Simulation summary

r2SCAN+U+rVV10 gives MnAlBr5 (C2/c) a unit-cell volume (28 atoms) of 866.3 Å³. GFN1-xTB (tight binding) gives TiW3S2Se6 (Pm, #6) a unit-cell volume (12 atoms) of 218.6 Å³ and a volume per atom of 18.22 Å³. PET-OMat-S (machine-learned potential) predicts that Cd2SeO (P-4m2, #115) has a unit-cell volume of 90.52 Å³, a number of atoms in the cell of 4 and a volume per atom of 22.63 Å³. PBEsol gives NaLiBr2 (sodium lithium bromide) (P4/mmm, #123) a unit-cell volume of 92.92 Å³ and a number of formula units Z of 1. LDA gives GaSCl (P2_1/m, #11) a unit-cell volume of 132.0 Å³ and a number of atoms in the cell of 6. r2SCAN+rVV10 predicts that Cs2ThO3 (cesium thorium oxide) (C2/m, #12) has a unit-cell volume of 539.3 Å³ and a number of atoms in the cell of 24. r2SCAN+U predicts that Fe3CrV4O16 (iron chromium vanadium oxide) (C2, #5) has a unit-cell volume (Z = 2) of 577.9 Å³. r2SCAN gives Sr2Al2O5 (strontium aluminum oxide) (Cc, #9) a unit-cell volume of 489.2 Å³ and a number of atoms in the cell of 36. r2SCAN predicts that PuCrH9 (P-6m2) has a unit-cell volume of 76.01 Å³ and a number of atoms in the cell of 11. r2SCAN predicts that intermetallic WFe2Co9Ga4 (P4/mmm, #123) has a unit-cell volume of 189.9 Å³ and a number of atoms in the cell of 16. r2SCAN gives intermetallic RuCu2Al6 (I4/mmm, #139) a unit-cell volume (Z = 2) of 290.2 Å³. r2SCAN gives intermetallic Y6PtIn2 (P-62m, #189) a unit-cell volume (9 atoms) of 254.5 Å³. MACE-MPA-0 (machine-learned potential) gives LaYN2 (lanthanum yttrium nitride) (P4/mmm, #123) a unit-cell volume (Z = 1) of 67.62 Å³. MACE-MPA-0 (machine-learned potential) gives CoNi2Si6 (cobalt nickel silicide) (Immm, #71) a unit-cell volume (Z = 2) of 238.1 Å³. PBEsol predicts that RbCuS (Cmcm) has a unit-cell volume (Z = 4) of 394.6 Å³. r2SCAN predicts that Li2AgB2 (P-6m2) has a unit-cell volume (10 atoms) of 118.4 Å³. MACE-MPA-0+D3(BJ) (machine-learned potential) predicts that La3AsS3 (P2_1/m, #11) has a unit-cell volume of 392.2 Å³ and a number of formula units Z of 2. r2SCAN+rVV10 predicts that BaZrO3 (barium zirconium oxide) (I4/mcm, #140) has a unit-cell volume (20 atoms) of 294.8 Å³. HSE06+D3 predicts that perovskite CuKF3 (I4/mcm, #140) has a unit-cell volume (Z = 4) of 265.6 Å³ and a volume per atom of 13.28 Å³. HSE06 gives Sb2O5 (C2221) a unit-cell volume (28 atoms) of 359.8 Å³. MACE-MPA-0 (machine-learned potential) predicts that CaAu3B (calcium gold boride) (P-6m2, #187) has a unit-cell volume (5 atoms) of 91.67 Å³. PBEsol gives ErTlTe2 (R-3m) a unit-cell volume (hexagonal axes, 12 atoms) of 390.5 Å³. r2SCAN predicts that TiP2S6 (Fdd2, #43) has a unit-cell volume (Z = 8) of 1897 Å³ and a volume per atom of 26.35 Å³. r2SCAN predicts that InGa2AuSb4 (indium gallium gold antimonide) (Pmm2, #25) has a unit-cell volume of 242.7 Å³ and a number of formula units Z of 1. r2SCAN predicts that intermetallic Na3TbTl4 (R3m, #160) has a unit-cell volume (hexagonal axes, 24 atoms) of 650.9 Å³. r2SCAN gives CdS (cadmium sulfide) (R3m, #160) a unit-cell volume (hexagonal axes, Z = 15) of 761.9 Å³. rigid-ion Morse (force field) predicts that TiGeO4 (P21/c) has a unit-cell volume (Z = 2) of 119.1 Å³ and a volume per atom of 9.922 Å³. GFN1-xTB (tight binding) gives SnSi5C4Ge2 (P3m1, #156) a unit-cell volume of 180.7 Å³ and a number of atoms in the cell of 12. PBE predicts that LiNd2WO6 (lithium neodymium tungsten oxide) (P2_1/c, #14) has a unit-cell volume of 251.6 Å³ and a number of formula units Z of 2. MACE-MPA-0 (machine-learned potential) predicts that Fe6SnGe (P4/mmm) has a unit-cell volume of 104.1 Å³ and a number of atoms in the cell of 8. HSE06 gives ZrNbFe2P2 (zirconium niobium iron phosphide) (Pmn2_1, #31) a unit-cell volume (12 atoms) of 155.2 Å³ and a volume per atom of 12.93 Å³. r2SCAN+U gives MnWCl5 (manganese tungsten chloride) (P-6, #174) a unit-cell volume of 424.2 Å³ and a number of atoms in the cell of 14.